First-principles data

## In2GaBAs4 (Pmm2)
PET-OMAD-S (machine-learned potential) results
lowest q = 0 optical phonon frequency ν$_{opt}$ (minus sign if imaginary): 53.44 1/cm
mean phonon thermal conductivity κ$_{ph}$ at a temperature of 300 K: 11.80 W m⁻¹ K⁻¹
orientation-averaged phonon thermal conductivity at room temperature for isotopically pure material: 11.89 W m⁻¹ K⁻¹

## Ga$_{2}$Al$_{3}$P$_{4}$As (Imm2)
r2SCAN meta-GGA results
lowest q = 0 optical phonon frequency ν$_{opt}$ (minus sign if imaginary): 81.30 1/cm

## TiCu2Al2 (I4/mmm)
DFT (PBEsol) results
lowest q = 0 optical phonon frequency ν$_{opt}$ (minus sign if imaginary): 123.7 1/cm

## 1T-PtSe2 (P-3m1), on the lattice of CrSe2
rVV10 results
lowest q = 0 optical phonon frequency ν$_{opt}$ (minus sign if imaginary): 164.5 1/cm

## Ru$_{2}$Cu$_{2}$Zn$_{3}$Cd (Fmmm), (001)-plane biaxial strain: +2%
r2SCAN meta-GGA results
lowest q = 0 optical phonon frequency ν$_{opt}$ (minus sign if imaginary): 59.90 1/cm

## In4S4TeSe (Imm2), +3% shear strain between [010] and [001]
r2SCAN meta-GGA results
lowest q = 0 optical phonon frequency ν$_{opt}$ (minus sign if imaginary): 35.45 1/cm
one-third of the trace of the high-frequency dielectric tensor: 4.971
n$_{∞}$ (orientational average): 2.230

## Sc$_{2}$ZnAl (P4/mmm), (110)-plane biaxial strain: +3%
PET-OMAD-S (machine-learned potential) results
lowest q = 0 optical phonon frequency ν$_{opt}$ (minus sign if imaginary): 142.8 1/cm

## Nb$_{7}$Au (P4/mmm)
GFN1-xTB (tight binding) results
lowest q = 0 optical phonon frequency ν$_{opt}$ (minus sign if imaginary): 47.55 1/cm

## KLiMgSe$_{2}$ (I$\bar{4}$m2)
PET-OMAD-S (machine-learned potential) results
lowest q = 0 optical phonon frequency ν$_{opt}$ (minus sign if imaginary): 61.75 1/cm
mean phonon thermal conductivity κ$_{ph}$ at a temperature of 300 K: 1.449 W m⁻¹ K⁻¹
lattice thermal conductivity κ$_{⊥}$ (normal to c) at room temperature: 1.863 W m⁻¹ K⁻¹
c-axis lattice thermal conductivity at room temperature: 0.623 W m⁻¹ K⁻¹
orientation-averaged phonon thermal conductivity at room temperature for isotopically pure material: 1.484 W m⁻¹ K⁻¹

## In4AlP4Sb (R3m)
PET-OMat-S (machine-learned potential) results
lowest q = 0 optical phonon frequency ν$_{opt}$ (minus sign if imaginary): 35.41 1/cm

## Mg$_{2}$Cd$_{2}$SeTe$_{3}$ (Fmm2)
DFT (PBEsol) results
lowest q = 0 optical phonon frequency ν$_{opt}$ (minus sign if imaginary): 41.58 1/cm
mean phonon thermal conductivity κ$_{ph}$ at a temperature of 300 K: 4.028 W m⁻¹ K⁻¹
orientation-averaged phonon thermal conductivity at room temperature for isotopically pure material: 4.098 W m⁻¹ K⁻¹
one-third of the trace of the high-frequency dielectric tensor: 6.798
n$_{∞}$ (orientational average): 2.607

## LiInTe$_{2}$ (P$\bar{3}$m1), external pressure of 4 GPa
r2SCAN meta-GGA results
lowest q = 0 optical phonon frequency ν$_{opt}$ (minus sign if imaginary): 96.98 1/cm

## BeCdZn$_{2}$S$_{4}$ (R3m)
MACE-MPA-0 (machine-learned potential) results
lowest q = 0 optical phonon frequency ν$_{opt}$ (minus sign if imaginary): 42.90 1/cm

## A-type Y$_{2}$O$_{3}$, +1.8% shear, axes [0001] and [11$\bar{2}$0]
DFT (PBEsol) results
lowest q = 0 optical phonon frequency ν$_{opt}$ (minus sign if imaginary): 139.3 1/cm
one-third of the trace of the high-frequency dielectric tensor: 4.502
n$_{∞}$ (orientational average): 2.122
observed: unstrained Y2O3 (Ia-3): electronic permittivity 3.64; unstrained Y2O3 (bixbyite, Ia-3): refractive index 1.8892 (at 1000 nm)

## CoB (Pnma), +1.5% shear, axes [001] and [010]
DFT (PBEsol) results
lowest q = 0 optical phonon frequency ν$_{opt}$ (minus sign if imaginary): 205.8 1/cm

## Hf2RuCu (Fm-3m), -1.6% uniaxial strain along [110]
DFT (PBEsol) results
lowest q = 0 optical phonon frequency ν$_{opt}$ (minus sign if imaginary): 116.0 1/cm